1. monoclinic Rb₂ZrClI₃Br₂ in #8, +1% uniaxial strain along [001]: GGA-PBEsol minimum optical phonon frequency ω_min at the Γ point (imaginary modes negative) 18.00 cm⁻¹, direction-averaged optical dielectric constant 3.942, static refractive index n(0) averaged over directions 1.985
2. tetragonal Zr₅Ge₂As in #140: r²SCAN real permittivity ε′ at 633 nm 3.7, imaginary permittivity ε″ at 633 nm 16
3. tetragonal ZnAl₂GeN₄ in #121, carbon incorporated on the nitrogen sublattice (C_N), in equilibrium with the phases into which the crystal would decompose: r2SCAN with HSE06 band edges defect formation energy of the +3 charge state for E_F at the valence band edge 2.73 eV, defect formation energy of the +2 charge state for E_F at the valence band edge 2.65 eV, defect formation energy of the +1 charge state for E_F at the valence band edge 2.71 eV, defect formation energy of the 0 charge state for E_F at the valence band edge 3.34 eV, defect formation energy of the -1 charge state for E_F at the valence band edge 5.24 eV
4. orthorhombic Pt₃Zn₇ in #44: r²SCAN V/N 17.5 A^3/atom
5. orthorhombic Zr₃AlN in #63, scandium incorporated on the zirconium sublattice (Sc_Zr) (15-fold site), 1 in 18: SOGGA density of states within about 0.4 eV of the Fermi energy 0.617 states/eV per atom
6. monoclinic Nb₂NiGe₂ in #12: r²SCAN volume-specific absorption cross-section σ_abs/V of a small sphere in H₂O (400–700 nm) 12 μm²/μm³, volume-specific absorption cross-section σ_abs/V of a small sphere in H₂O (700–1350 nm) 4.5 μm²/μm³
7. cubic Au(111)/orthorhombic GeSe(100) stack: r2SCAN+rVV10 (remark: this method failed a lab check: work of separation) W_sep 0.958 J/m^2
8. tetragonal K₂PdCl₄F₂ in #139: r²SCAN distance to the convex hull 38 meV atom⁻¹, cohesion energy 3.09 eV/atom, crystal density 2.92 g/cm^3
9. monoclinic MnZr₂TaO₈ in #12: r2SCAN + SOC magneto-crystalline anisotropy energy density K_MCA 0.66 MJ/m³, E_MAE 0.60 meV per magnetic atom, μ₀H_a 5.2 T, magnetic hardness parameter κ 2.83, upper limit of the energy product 21 kJ/m³, spin part of the magnetisation 0.32 T
10. cubic Sc₆TaVO₂ in #225: r²SCAN minimum optical phonon frequency ω_min at the Γ point (imaginary modes negative) -38.31 cm⁻¹
11. Cd2AuPuO6 in C2/m: r²SCAN conduction-band density-of-states effective mass 2.2 mₑ, effective conduction band density of states (300 K) 8.4e+19 cm⁻³, E(next same-spin CB) − E(lowest CB) 0.19 eV, energy separation to the opposite-spin conduction band minimum 0.52 eV, m_h 3.0 mₑ, hole density-of-states effective mass 2.0 mₑ
12. triclinic Ga₇N₃Sb₂As₂ in #1: TASK strong-absorption edge at α = 10 × 10⁴ cm⁻¹ 2.028 eV, reflectance at 589 nm 33.90 %, index of refraction at 589 nm 3.693, optical constant k at λ = 589 nm 0.570, index of refraction at 193 nm 1.949, optical constant k at λ = 193 nm 2.416